According to GW (G₀W₀@PBE), lead monosulfide (space group Fm-3m) (at the lattice parameters of PbSe) has a calculated band gap of 1.0 eV. Experimentally, unstrained PbS (Fm-3m) has a band gap of 0.42 eV (300 K).